Compound	Space group	Case	Functional	Remark	Magnetization M [μB/atom]
ScSbNi₂O₆	R3, No. 146	(11-20) in-plane biaxial strain of -1.5%	r2SCANh	not the ground state	0.40